First-principles data

When Ti3NiPd3 (C2/m, #12) is calculated with r2SCAN, the μ_0M_s is 0.056 T and the spin polarisation P(E_F) is -4 %.
When CoPdIn2 (P4/mmm, #123) is calculated with r2SCAN, the μ_0M_s is 0.23 T and the spin polarisation P(E_F) is -22 %.
We ran r2SCAN on Zr2Fe7 (C2/m, #12) and found that its μ_0M_s is 1.44 T and its spin polarisation P(E_F) is -16 %.
When Ca6Mg2P (Fm-3m, #225) is calculated with r2SCAN, the μ_0M_s is 0.024 T and the spin polarisation P(E_F) is -7 %.
When Ti5TaCo4 (P4/mmm, #123) is calculated with r2SCAN, the μ_0M_s is 0.27 T and the spin polarisation P(E_F) is 31 %.
When Ba2NiRh (R3m, #160) is calculated with r²SCAN+rVV10, the μ_0M_s is 0.058 T and the spin polarisation P(E_F) is 44 %.
We ran r2SCAN on Ag4Zn2F9 (C2/c) and found that its μ_0M_s is 0.055 T and its spin polarisation P(E_F) is -100 %.
We ran r²SCAN+U on Sr2NiO4 (Fd-3m) and found that its μ_0M_s is 0.43 T and its spin polarisation P(E_F) is -100 %.